Computed values

1. BaEuMgBi2 (Cmc2_1): r2SCAN+rVV10 J_s 0.46 T, spin polarization ratio at the Fermi level 96 %
2. Ra2NiNpO6 (Fm-3m): r2SCAN+U J_s 0.23 T